We ran GLLB-SC on Na2Te (space group Fm-3m) (at 6 GPa) and found that its calculated energy gap is 5.1 eV.
When unstrained InP (F-43m) is measured, the band gap is 1.29 eV (298 K). When InP (under biaxial strain of -1% in the (110) plane) is calculated with PBE0@PBE, the calculated energy gap is 2.0 eV.